Computed values

Crystal; Symmetry; Theory; Result
AlPt2Pd5; #55; r²SCAN; "ΔE_hull 7 meV atom⁻¹; cohesion energy 4.79 eV per atom; total DOS at the Fermi energy 1.10 per eV per atom; Sommerfeld parameter γ from the bare DOS at E_F 20.80 mJ/(mol K²); density 13.34 g/cm³; ΔE_f with SOC -0.356 eV per atom"
PtCo4; #87; r²SCAN; "ΔE_hull 58 meV atom⁻¹; cohesion energy 4.95 eV per atom; total DOS at the Fermi energy 0.92 per eV per atom; Sommerfeld parameter γ from the bare DOS at E_F 10.80 mJ/(mol K²); density 12.05 g/cm³; ΔE_f with SOC -0.033 eV per atom"
In3Pt4Y2Si; #115; r²SCAN; "ΔE_hull 229 meV atom⁻¹; cohesion energy 5.07 eV per atom; total DOS at the Fermi energy 0.32 per eV per atom; Sommerfeld parameter γ from the bare DOS at E_F 7.6 mJ/(mol K²); density 10.78 g/cm³; ΔE_f with SOC -0.773 eV per atom"
CaMg2; I4/mmm; r²SCAN; "ΔE_hull 75 meV atom⁻¹; cohesion energy 1.89 eV per atom; total DOS at the Fermi energy 0.46 per eV per atom; Sommerfeld parameter γ from the bare DOS at E_F 3.27 mJ/(mol K²); density 1.75 g/cm³"